{"formula": "La₆NiAg₂", "sg": "P2₁/c", "xc": "r2SCAN meta-GGA", "ρλ along the worst axis [×10⁻¹⁶ Ω m²]": 40.4, "current spin polarisation P [%]": -4}
{"formula": "YCo₂B₂", "sg": "I4/mmm", "xc": "r2SCAN meta-GGA", "percent expansion of the a axis for 1% volume expansion": 0.23, "linear strain along c (%) per 1% increase in volume": 0.53}
{"formula": "ZrMoO₄", "sg": "I4₁/amd", "case": "neutral molybdenum vacancy (V_Mo), Mo-rich", "xc": "r2SCAN+U", "defect formation energy [eV]": 6.52}
{"formula": "KCd₄V₃O₁₂", "sg": "Cc", "xc": "r2SCAN meta-GGA", "K 3p orbital occupancy per atom": 6.0, "band center ε_3p − E_VBM of occupied K states [eV]": -11.49, "Cd 4d orbital occupancy per atom": 9.9, "band center ε_4d − E_VBM of occupied Cd states [eV]": -6.32, "V 3d orbital occupancy per atom": 2.9, "band center ε_3d − E_VBM of occupied V states [eV]": -3.11}